Computed values

Ba2BiInS5 [Cmc2_1, No. 36], tin substituting for indium (Sn_In), at the defect's most favorable μ limit / r2SCAN+rVV10 with HSE06 band edges / formation energy E_f of the defect with charge +1 for a Fermi level at the top of the valence band: -1.16 eV / formation energy E_f of the defect with charge -1 for a Fermi level at the top of the valence band: 2.08 eV